First-principles data

At the Stillinger-Weber (force field) level, monoclinic ordered Hg0.25Zn0.75Te0.25S0.75 (No. 8) shows a cell volume per atom of 23.4 Å3/atom.
According to optB88-vdW, orthorhombic Ba2PbF6 (No. 71) (+1.6% equibiaxial strain in (010)) (remark: without LO-TO splitting) has a highest optical phonon frequency at Γ of 315 cm^-1.
According to r2SCAN+rVV10, tetragonal Cs3Ca2At2Br5 (No. 139) has a mean Bader basin volume V_Bader of Cs of 40.8 Å³, a mean Bader basin volume V_Bader of Ca of 13.5 Å³, a mean Bader basin volume V_Bader of At of 66.0 Å³ and a mean Bader basin volume V_Bader of Br of 40.7 Å³.
According to HSE06, vanadium substituting for tin in monoclinic Mg4SnSe6 (No. 9) has a (1+/0) defect level above the top of the valence band of 0.83 eV, a donor ionization energy (1+/0) of 1.85 eV, an acceptor ionization energy (0/1-) of 1.53 eV and a (0/1-) defect level below the bottom of the conduction band of 1.15 eV.
According to r2SCAN+rVV10 and r2SCAN, DyAgTe2 (P-421m) has a frequency ω of the strongest infrared-active mode of 145 cm^-1, an infrared intensity IIR of the strongest IR-active phonon of 273 km/mol, a summed IR intensity ΣI_IR of 736 km/mol and an ωLO,max of 171 cm^-1.
At the HSE06 level, tetragonal K5AuO2S (No. 123) (remark: without LO-TO splitting) shows a highest optical phonon frequency at Γ of 613 cm^-1.
At the r2SCAN level, cubic Ba2PdTaO6 (No. 225) shows an interband contribution to ε2 at 3 eV of 1.4 and an interband contribution to ε2 at 5 eV of 3.5.
At the r2SCAN level, tetragonal CaS2 (No. 140) (in the unit cell of SrS2) shows a mean nearest-neighbor separation of 2.454 Å and an average distance from the Ca site to its 8 nearest neighbors of 3.097 Å.
At the r2SCAN+rVV10 level, monoclinic ordered Ba0.5Sr0.25Ca0.25S (No. 10) shows a ratio of bulk modulus to shear modulus of 1.65, a longitudinal acoustic velocity of 4.92 km/s, a transverse acoustic velocity of 2.85 km/s, an average sound velocity of 3.16 km/s, a Debye temp. of 307 K and a minimum lattice contribution to the thermal conductivity of 0.63 W/m-K.
At the r2SCAN level, Ca5PtGe2 (I4/mcm) shows an intraband plasma frequency of 1.66 eV, a Fermi-surface rms average of vF of 3.07 ×10⁵ m/s, a figure of merit ρ0λ of 57.5 ×10⁻¹⁶ Ω m², a ħω_p,min of 1.63 eV, a maximum plasma frequency of 1.70 eV and a product of bulk resistivity and mean free path (ρ0λ) along the optimal axis of 54.8 ×10⁻¹⁶ Ω m².
According to r2SCAN+U+rVV10 shifted to the HSE06 gap, trigonal NiPtCl6 (No. 163) has an absorption threshold for vertical transitions at α = 1 μm⁻¹ of 3.34 eV, a computed E_onset − Eg of 0.05 eV, an absorption threshold for vertical transitions at α = 10 μm⁻¹ of 3.51 eV, an α_dir(589 nm) of 0.00 per μm and an ideal solar conversion efficiency of a 0.5 micron thick PV cell without phonon-assisted absorption of 2.1 %.
According to r2SCAN, cubic BiRhTe (No. 198) has a bulk modulus of 103 GPa.